Simulation summary

According to r2SCAN with HSE06 band edges, the interface between largely disordered AlPt and a-Al2O3, with 4.5 O/nm² at the interface (remark: a learned potential made the glass; doubtful) has a p-type barrier height of 3.952 eV.
At the r2SCAN with HSE06 band edges level, crystalline Pd3Ir on amorphous HfSiO4 (remark: a learned potential made the glass; doubtful) shows a p-type barrier height of 3.573 eV.
At the r2SCAN with hybrid band edges level, a-Nb0.8Sn0.2O1.75N0.44 on a 4H-SiC substrate (remark: a learned potential made the glass) shows a valence-band offset ΔE_v (barrier for holes) of 1.356 eV.
According to r2SCAN with HSE06 band edges, the interface between crystalline W3NbC4 and a-HfO2, with 4.5 O/nm² at the interface (remark: a learned potential made the glass; doubtful) has a p-type barrier height of 3.599 eV.
According to r2SCAN with HSE06 band edges, the interface between Mg3Ba and a-HfSiO4 (remark: a learned potential made the glass; doubtful) has a p-type barrier height of 5.26 eV.
At the r2SCAN with HSE06 band edges level, the interface between BaHf and a-HfO2 (remark: a learned potential made the glass; doubtful) shows a p-type barrier height of 4.50 eV.
At the r2SCAN with HSE06 band edges level, the interface between largely disordered Zr3V and a-HfO2, with 4.5 O/nm² at the interface (remark: a learned potential made the glass; doubtful) shows a p-type barrier height of 4.50 eV.
At the r2SCAN with hybrid band edges level, amorphous Mg0.6Ta0.4O1.6 on 4H-SiC (remark: a learned potential made the glass) shows a valence-band offset ΔE_v (barrier for holes) of 2.572 eV.
According to r2SCAN with HSE06 band edges, the interface between crystalline MoN and a-ZrO2, with 7 O/nm² at the interface (remark: a learned potential made the glass; doubtful) has a p-type barrier height of 2.611 eV.
According to r2SCAN+rVV10 with HSE06 band edges, Fm-3m HfN(100) on P4/nmm BiOF(001) (remark: this method failed a lab check: a barrier's change between two metals on one substrate) has a p-type barrier height of 3.91 eV.
At the r2SCAN with HSE06 band edges level, the interface between crystalline VYN2 and a-HfSiO4, with 2 O/nm² at the interface (remark: a learned potential made the glass; doubtful) shows a p-type barrier height of 4.97 eV.
According to r2SCAN with hybrid band edges, a-Al0.7Si0.3O0.37N0.86 on a GaN substrate (remark: a learned potential made the glass) has a valence-band offset ΔE_v (barrier for holes) of 0.039 eV.
At the r2SCAN with HSE06 band edges level, the interface between crystalline Ti3ZrC4 and a-HfSiO4 (remark: a learned potential made the glass; doubtful) shows a p-type barrier height of 3.62 eV.
At the r2SCAN with HSE06 band edges level, the interface between Pb3La and a-Al2O3 (remark: a learned potential made the glass; doubtful) shows a p-type barrier height of 4.648 eV.
At the r2SCAN+rVV10 with HSE06 band edges level, the tetragonal FePd(100)/rhombohedral Bi2Se3(0001) contact (remark: this method failed a lab check: a barrier's change between two metals on one substrate) shows a p-type barrier height of 0.60 eV.
At the r2SCAN with HSE06 band edges level, the interface between crystalline Ta3V and a-HfSiO4 (remark: a learned potential made the glass; doubtful) shows a p-type barrier height of 4.446 eV.